Simulation summary

At the M08-SO level, Cu₂CdHfS₄ [Fmm2] shows a calculated band gap of 4.7 eV.